SnVF4 (Cmmm) | r2SCAN+U | energy above the convex hull 158 meV atom⁻¹ | calculated density 4.36 g/cc | formation energy per atom including spin-orbit coupling -2.569 eV per atom
CaFeAs2O7 (P21/c) | r2SCAN+U | energy above the convex hull 19 meV atom⁻¹ | calculated density 4.00 g/cc